* Mn7TeO12 [R-3]: r²SCAN (remark: the magnetic order is undecided) net magnetic moment 25.0 μB/formula unit
* rhombohedral YBiN₂ [R3̄m]: r2SCAN+rVV10 net magnetic moment 0.00 μB/formula unit
* trigonal Ra₂PdH₄ [P3̄m1]: r²SCAN magnetic moment 0.00 μB/formula unit
* orthorhombic MnAu₅ [Cmmm]: WC (remark: other calculations of this phase find no net moment) magnetic moment 4.38 μB/formula unit
* hexagonal Ca₃InN₃ [P6₃/m]: r²SCAN net magnetic moment 0.00 μB/formula unit
* trigonal SrRuTeO₆ [P312]: r²SCAN magnetic moment per formula unit 0.00 μB
* cubic CoPt₇ [Fm3̄m]: LDA (remark: doubtful) net magnetic moment 3.53 μB/formula unit
* orthorhombic NiPdPtAl [Pmmm]: r²SCAN magnetic moment per formula unit 0.8 μB